Simulation summary

formula; symmetry; functional; result
ZnHg3; I4/mmm; PBE+D4; "unit cell volume 175.9 Å³; number of atoms in the cell 8"
perovskite ZnKF3; -; PET-MAD-S 1.6 (machine-learned potential); "unit cell volume 66.08 Å³; number of formula units Z 1; volume per atom 13.22 Å³"
cubic V2AlO4; -; DFT-r2SCAN; "unit cell volume 570.1 Å³; number of formula units Z 8"
InSc3O; Pm-3m; r2SCAN-L; unit cell volume (5 atoms) 87.34 Å³
H8O8P2; Pccn; r2SCAN+rVV10; "unit cell volume 681.1 Å³; number of atoms in the cell 72; volume per atom 9.460 Å³"
Hf4Mg2CN; P-3m1; MACE-MPA-0 (machine-learned potential); unit cell volume (8 atoms) 140.3 Å³
MgBaO2; P3_121; r2SCAN+rVV10; "unit cell volume (Z = 3) 201.6 Å³; volume per atom 16.80 Å³"
ZnPt4Y2Si3; P-4m2; DFT-r2SCAN; unit cell volume (10 atoms) 173.6 Å³
InGaPSb; Cm; DFT-PBEsol; "unit cell volume 644.2 Å³; number of atoms in the cell 24"
Os3CoHf3Si2; P-62m; DFT-r2SCAN; unit cell volume (Z = 1) 139.3 Å³
CuPdCa; Imma; DFT-PBEsol; "unit cell volume 207.2 Å³; number of atoms in the cell 12"
ilmenite NiTiO3; R-3; RPBE; unit cell volume (hexagonal axes, Z = 6) 316.5 Å³
fcc Al; -; PET-OMAD-S (machine-learned potential); unit cell volume (4 atoms) 64.72 Å³
BiCd3Br2Cl; Pm; DFT-PBEsol; "unit cell volume 264.3 Å³; number of formula units Z 1; volume per atom 37.75 Å³"
As3Se4; C2/m; rVV10; unit cell volume (14 atoms) 345.8 Å³
In5NiSc; P4/mmm; DFT-r2SCAN; unit cell volume (7 atoms) 148.5 Å³
Bi2K4O5; P-1; DFT-r2SCAN; "unit cell volume 453.9 Å³; number of atoms in the cell 22"
delafossite CuGaO2; R-3m; r2SCAN+U+rVV10; unit cell volume (hexagonal axes, 12 atoms) 129.8 Å³
AuCaLiK2; P4/nmm; DFT-r2SCAN; "unit cell volume 1233 Å³; number of atoms in the cell 30"
K2TeS2; Cmc2_1; r2SCAN+rVV10; unit cell volume (20 atoms) 573.4 Å³
AlCu2S3; Cc; r2SCAN+rVV10; unit cell volume (24 atoms) 429.8 Å³
Bi3Sn2Au; Cc; PET-MAD-S 1.6 (machine-learned potential); "unit cell volume 906.2 Å³; number of formula units Z 4; volume per atom 37.76 Å³"
Al2Rh2V; P4mm; DFT-r2SCAN; "unit cell volume 134.1 Å³; number of atoms in the cell 10"
NbO2F; P4/mmm; rSCAN; unit cell volume (Z = 1) 60.47 Å³